HfZrVS6 (Cm), no spin by BEEF-vdW (remark: doubtful: it includes the strain energy of another functional's geometry) => energy difference E − E_FM (reference initialized as FM) 139.8 meV per V atom